tetragonal Fe4Ge7Hf4 in I4/mmm by r²SCAN → n(Ge 4p) per atom summed over filled states 3.0, Ge 4p-band center vs. EF (occupied states) -3.88 eV
triclinic CrF5SZn in P1 by r2SCAN+U → electron effective mass 14.00 m0
monoclinic Al2BaO6Te in C2/c by r²SCAN → shortest Al–O distance 1.74 Å, shortest Te–O distance 1.90 Å, shortest Ba–O distance 2.60 Å
tetragonal AgAlSe4Zn2 in I-42m by r²SCAN → NLO coefficient d_powder 16.0 pm/V, maximum SHG coefficient d for parallel pump and harmonic polarizations 21.8 pm/V, nonlinear optical Miller delta δM 0.105 pm/V
tetragonal GeMg2Ni4Zr in P4/mmm, constrained to the Mg2ZrRh4Ge lattice by GGA-PBEsol → calculated bandgap 0.00 eV
C2/m Ga2O3(100)/P3_121 Te(10-10) heterostructure by r2SCAN+rVV10 with HSE06 band edges → valence-band offset (Ga2O3 minus Te) -3.53 eV, conduction-band offset (Ga2O3 minus Te) 0.225 eV
orthorhombic sodium metaborate (NaBO2) in Cmc2_1, +1.5% [010] uniaxial strain by HSE → calculated minimum direct band gap 5.962 eV, energy relative to the unstrained structure 0.562 meV per atom, uniaxial stress (tension positive) 0.950 GPa
stannite Cu2HgSiTe4 by r2SCAN+rVV10 → mass density 6.53 g/cm3, E_compound − E_competing phases 0 meV per atom, cohesive energy (E_coh) 3.11 eV/atom [experiment: density 6.5416 g/cm³ (tetragonal, calculated from X-ray cell)]
monoclinic C6H4CsNO3 in P2_1/c by r2SCAN+rVV10 → elastic constant C46 0.5 GPa
orthorhombic Hg3S2 in Fdd2 by r2SCAN+rVV10 → density of states effective mass for electrons 1.8 m0, Nc at 300 K 5.9e+19 cm⁻³, energy of the next conduction band above the lowest one 0.09 eV, hole effective mass mh* 0.70 m0, density of states effective mass of holes 1.3 m0, Nv at 300 K 3.6e+19 cm⁻³
hexagonal InPdY in P-62m, (11-21) surface by r²SCAN → r²SCAN ΔE_ads(O) -2.407 eV
triclinic AgCuF3 in P-1 by r²SCAN → density of states effective mass for electrons 13 m0, Nc at 300 K 1.2e+21 cm⁻³, energy distance to the next-lowest conduction band with the same spin orientation 0.00 eV, hole effective mass mh* 5.7 m0, density of states effective mass of holes 11 m0, Nv at 300 K 9.4e+20 cm⁻³
triclinic B2CuO6Sn in P-1 by r²SCAN → B/G 2.05, longitudinal sound velocity vL 6.90 km/s, sound velocity vT (shear mode) 3.75 km/s, average elastic wave velocity vm 4.18 km/s, Debye temperature 584 K, κL,min 1.8 W/m·K
tetragonal Al2Ir2MnNiZr2 in P-4m2 by r²SCAN (remark: without LO-TO splitting) → ω_max(Γ) 340 cm^-1
CaHBr2 in C2/m by r2SCAN+rVV10 → mh* (6° from a*) 1.2 m0, effective hole mass parallel to b 4.1 m0, valence-band hole effective mass at an angle of 6° to c 5.3 m0
tetragonal Ca2IrNi3Sb4 in P-4m2 by r²SCAN → average volume per atom 20.1 Å3/atom
CaGeF4 in Amm2 by r²SCAN → frequency of the lowest Γ-point optical mode (negative values denote imaginary frequencies) 100.5 cm^-1, average high-frequency dielectric constant 2.683, static refractive index n(0) averaged over directions 1.638
BiTeBr in P63mc by r2SCAN shifted to the HSE06 gap with spin–orbit coupling → ordinary index no at 589 nm (E ⊥ c) 3.76, RI at 589 nm (along c) 3.52
NaNpN2 in C2/m by r²SCAN → energy above hull (E_hull) 0.0 meV per atom, cohesive energy (E_coh) 4.91 eV/atom, mass density 7.90 g/cm3, formation energy with SOC -1.176 eV/atom
tetragonal Al8Cu4Zr in I4/mmm by r²SCAN → ρλ along the worst axis 20.5 ×10⁻¹⁶ Ω m²
rhombohedral F6PtSr in R-3m by r²SCAN → shortest Pt–F distance 1.94 Å, shortest Sr–F distance 2.69 Å
NiLi8 in I4/mmm by DFT-LDA → electronic DOS in a window of about ±0.2 eV centered on the Fermi energy 0.454 states/eV per atom
orthorhombic Cs2Pt3Se4 in Fmmm by r2SCAN and r2SCAN+rVV10 → static dielectric constant 9.0
LiMgMn3Si8B48 in Pm by r²SCAN → mass density 2.77 g/cm3, cohesive energy (E_coh) 5.79 eV/atom, DOS at EF 0.092 per eV per atom
hexagonal CsF9V3 in P6/mmm by r2SCAN+U → net spin moment 0.54 μ_B/atom
tetragonal AsCaCl3Eu2 in P4/mmm by r2SCAN+rVV10 → magnitude of CQ(Eu) 441 MHz, maximum europium nuclear quadrupole resonance (NQR) frequency 132 MHz, Vzz at the As nucleus 3.35 ×10²¹ V/m², EFG asymmetry parameter η at the As site 0.00, magnitude of CQ(As) 25.2 MHz, maximum arsenic nuclear quadrupole resonance (NQR) frequency 12.6 MHz
monoclinic BrHORb2 in P2_1/m, Cl_O by HSE → charge-state transition level (+1/0) referenced to the VBM 3.60 eV, charge-state transition level (+1/0) under the CBM 1.45 eV, charge-state transition level (0/-1) referenced to the VBM 3.63 eV, charge-state transition level (0/-1) under the CBM 1.42 eV
orthorhombic GaTh in Pnma by r²SCAN → net spin moment 0.17 μ_B/atom
tetragonal CoFe8O16Zn3 in P-4m2 by r2SCAN+U and HSE06 → max. thickness-shear k² 0.0 %, maximum e31,f 0.02 C/m2, largest energy harvesting figure of merit e31,f²/ε 0 GPa
tetragonal CaCuN in P4_2/mmc by HSE → calculated bandgap 1.38 eV
hexagonal Al3IrMg2 in P6_3/mmc by r²SCAN → real permittivity ε′ at 633 nm 4.5, imaginary part of the relative permittivity at 633 nm 18
La2Ni2Zn in Immm by r²SCAN → volume-normalized absorption cross section of a small nanosphere in water (400–700 nm) 14 μm²/μm³, volume-normalized absorption cross section of a small nanosphere in water (700–1350 nm) 4.6 μm²/μm³